Computed values

* hexagonal Cl2HLa (P6_3/mmc): r2SCAN r2SCAN electronic dielectric constant 3.65
* rhombohedral antimony selenide: r2SCAN r2SCAN electronic dielectric constant 22.94; vs observed: Sb2Se3 (Sb2S3 type, Pnma): electronic permittivity 14.5 (single crystal, in the basal plane, 90 K, infrared reflectivity)
* tetragonal BeCdS2 (I-42d): r2SCAN r2SCAN electronic dielectric constant 5.37
* tetragonal Ba3ClF5Hf2K2O5 (P4/nmm): r2SCAN r2SCAN electronic dielectric constant 3.00
* hexagonal perovskite rubidium magnesium hydride (P6_3/mmc): r2SCAN r2SCAN electronic dielectric constant 3.29
* orthorhombic Lu2O5Zr (Cmcm): r2SCAN r2SCAN electronic dielectric constant 3.71
* trigonal Cu3KO2 (P-3m1): r2SCAN r2SCAN electronic dielectric constant 4.90
* trigonal O6SnTi2 (P-31m): r2SCAN r2SCAN electronic dielectric constant 5.65